Computed values

Q: What does r²SCAN give for Nb₃Ni₄Ge₄ (Immm, No. 71)?
A: The resistivity times mean free path along worst axis is 20.2 ×10⁻¹⁶ Ω m² and the spin polarisation of current is 3 %.